DFT results

formula & space group & system & functional & remark & result \\
\hline
NiAs-type IrSn & - & at 600 kelvin & r2SCAN meta-GGA & metallic, and in good metals electrons carry most of the heat; by r2SCAN, their part is 75 W/(m K) at 300 K; the lattice part leaves out scattering by electrons, so may be too high & lattice heat conductivity 3.3 W/mK; isotope-pure lattice thermal conductivity (LTC) 3.3 W/mK; phonon thermal conductivity for a grain size of 100 nm 2.7 W/mK; thermal diffusivity of the lattice 1.6 mm²/s; heat capacity at constant volume (C$_{v}$) 2.11 MJ/(m³ K); anharmonic phonon linewidth as a percentage of phonon frequency (weighted by heat capacity) 3.4 \\
MgNiSi$_{2}$O$_{6}$ & C2/c, #15 & at 600 kelvin & r2SCAN+U & - & lattice contribution to the thermal conductivity parallel to a 5.2 W/mK; LTC along the b-axis 5.0 W/mK; lattice thermal conductivity along the c axis 7.9 W/mK \\